Simulation summary

Crystal  Space group  Theory  Result
RbLiZrBr<sub>6</sub>  P-31c  r2SCAN+rVV10  cell volume V (Z = 2) 616.3 Å³
YAlN<sub>2</sub>  I4<sub>1</sub>/amd  DFT-PBEsol  cell volume 187.6 Å³; number of atoms in the cell 16